Simulation summary

Q: What does r²SCAN give for AuPdS₂ (No. 166)?
A: The E_above_hull is 93 meV atom⁻¹, the E_coh per atom is 3.56 eV/atom, the density of states at the Fermi level is 0.56 per eV per atom, the unrenormalized Sommerfeld coefficient γ0 is 5.28 mJ/(mol K²), the ρ_calc is 7.59 g/cc and the formation energy with SOC is -0.198 eV/atom.